| Formula | Space group | Theory | Sunlight absorbed by an opaque piece [%] | Daylight through a 10 nm film [%] | Width of hyperbolic range [eV] | Mean interband ε2 from 800 to 2500 nm |
|---|---|---|---|---|---|---|
| tetragonal RhGeO4 | I4_1md | r²SCAN | 76 | 71 | 0.00 | 8.3 |